Simulation summary

When tetragonal Sr2RhCu3Sb4 (P-4m2, tetragonal) is calculated with r2SCAN, the formation energy relative to the convex hull is 121 meV/atom, the energy of cohesion is 3.62 eV atom⁻¹, the density of states at the Fermi energy is 0.36 per eV per atom, the unenhanced Sommerfeld coefficient γ is 8.5 mJ/(mol K²), the theoretical density is 7.08 g/cm3 and the formation energy with SOC is -0.529 eV atom⁻¹.
When trigonal La3Cu2Ag (P-3m1, trigonal) is calculated with r2SCAN, the formation energy relative to the convex hull is 48 meV/atom, the energy of cohesion is 3.89 eV atom⁻¹, the density of states at the Fermi energy is 0.75 per eV per atom, the unenhanced Sommerfeld coefficient γ is 10.56 mJ/(mol K²) and the theoretical density is 7.07 g/cm3.
We ran r2SCAN+rVV10 on LaGeI (P-3m1) and found that its formation energy relative to the convex hull is 9 meV/atom, its energy of cohesion is 4.54 eV atom⁻¹, its density of states at the Fermi energy is 0.36 per eV per atom, its unenhanced Sommerfeld coefficient γ is 2.58 mJ/(mol K²), its theoretical density is 5.78 g/cm3 and its formation energy with SOC is -1.282 eV atom⁻¹.
When hexagonal PrCdTl (P63/mmc, hexagonal) is calculated with r2SCAN, the formation energy relative to the convex hull is 53 meV/atom, the density of states at the Fermi energy is 0.50 per eV per atom, the unenhanced Sommerfeld coefficient γ is 3.51 mJ/(mol K²), the theoretical density is 9.27 g/cm3, the μ_net without 4f moments is 0.28 μB per formula unit and the formation energy with SOC is -0.462 eV atom⁻¹.
When Ca2PdCu3Sn4 (P-4m2) is calculated with r2SCAN, the formation energy relative to the convex hull is 47 meV/atom, the energy of cohesion is 3.70 eV atom⁻¹, the density of states at the Fermi energy is 0.42 per eV per atom, the unenhanced Sommerfeld coefficient γ is 10.0 mJ/(mol K²), the theoretical density is 6.61 g/cm3 and the formation energy with SOC is -0.395 eV atom⁻¹.
When monoclinic Ca2Au3Ga (Cm, monoclinic) is calculated with r2SCAN, the formation energy relative to the convex hull is 2 meV/atom, the energy of cohesion is 3.65 eV atom⁻¹, the density of states at the Fermi energy is 0.52 per eV per atom, the unenhanced Sommerfeld coefficient γ is 7.32 mJ/(mol K²), the theoretical density is 9.41 g/cm3 and the formation energy with SOC is -0.778 eV atom⁻¹.
We ran r2SCAN on monoclinic La6CoPd3 (P21/c, monoclinic) and found that its formation energy relative to the convex hull is 68 meV/atom, its energy of cohesion is 4.53 eV atom⁻¹, its density of states at the Fermi energy is 0.91 per eV per atom, its unenhanced Sommerfeld coefficient γ is 21.4 mJ/(mol K²) and its theoretical density is 6.85 g/cm3.
When SrMg11Pd (C2/m) is calculated with r2SCAN, the formation energy relative to the convex hull is 25 meV/atom, the energy of cohesion is 2.05 eV atom⁻¹, the density of states at the Fermi energy is 0.54 per eV per atom, the unenhanced Sommerfeld coefficient γ is 16.6 mJ/(mol K²) and the theoretical density is 2.52 g/cm3.
When ScMg5Pd6 (P2/m) is calculated with r2SCAN, the formation energy relative to the convex hull is 2 meV/atom, the energy of cohesion is 3.85 eV atom⁻¹, the density of states at the Fermi energy is 0.42 per eV per atom, the unenhanced Sommerfeld coefficient γ is 12.0 mJ/(mol K²) and the theoretical density is 6.91 g/cm3.
We ran r2SCAN on tetragonal Zr2Rh4Ir2B (I4/mmm, tetragonal) and found that its formation energy relative to the convex hull is 0.0 meV/atom, its energy of cohesion is 6.85 eV atom⁻¹, its density of states at the Fermi energy is 0.55 per eV per atom, its unenhanced Sommerfeld coefficient γ is 11.79 mJ/(mol K²), its theoretical density is 12.67 g/cm3 and its formation energy with SOC is -0.884 eV atom⁻¹.
We ran r2SCAN on La2Pt4Zn3Ga (P-4m2) and found that its formation energy relative to the convex hull is 25 meV/atom, its energy of cohesion is 4.70 eV atom⁻¹, its density of states at the Fermi energy is 0.46 per eV per atom, its unenhanced Sommerfeld coefficient γ is 10.9 mJ/(mol K²), its theoretical density is 11.41 g/cm3 and its formation energy with SOC is -0.896 eV atom⁻¹.
When Au2ZnSn (P21/m) is calculated with r2SCAN, the formation energy relative to the convex hull is 60 meV/atom, the energy of cohesion is 3.02 eV atom⁻¹, the density of states at the Fermi energy is 0.33 per eV per atom, the unenhanced Sommerfeld coefficient γ is 3.08 mJ/(mol K²), the theoretical density is 12.48 g/cm3 and the formation energy with SOC is -0.123 eV atom⁻¹.
When YGa3 (P63/mmc) is calculated with r2SCAN, the formation energy relative to the convex hull is 8 meV/atom, the energy of cohesion is 3.74 eV atom⁻¹, the density of states at the Fermi energy is 0.25 per eV per atom, the unenhanced Sommerfeld coefficient γ is 2.32 mJ/(mol K²) and the theoretical density is 6.45 g/cm3.
We ran r2SCAN on hexagonal Ag3Ni2O4 (P63/mmc, hexagonal) and found that its formation energy relative to the convex hull is 24 meV/atom, its energy of cohesion is 3.95 eV atom⁻¹, its density of states at the Fermi energy is 0.43 per eV per atom, its unenhanced Sommerfeld coefficient γ is 9.00 mJ/(mol K²) and its theoretical density is 8.03 g/cm3.
We ran r2SCAN on tetragonal Ca3Au2Sn (P4/mmm, tetragonal) and found that its formation energy relative to the convex hull is 35 meV/atom, its energy of cohesion is 3.51 eV atom⁻¹, its density of states at the Fermi energy is 0.44 per eV per atom, its unenhanced Sommerfeld coefficient γ is 6.30 mJ/(mol K²), its theoretical density is 7.03 g/cm3 and its formation energy with SOC is -0.786 eV atom⁻¹.
When tetragonal Sc2TiIr5B2 (P4/mbm, tetragonal) is calculated with r2SCAN, the formation energy relative to the convex hull is 0.0 meV/atom, the energy of cohesion is 7.05 eV atom⁻¹, the density of states at the Fermi energy is 0.24 per eV per atom, the unenhanced Sommerfeld coefficient γ is 5.6 mJ/(mol K²), the theoretical density is 13.67 g/cm3 and the formation energy with SOC is -0.955 eV atom⁻¹.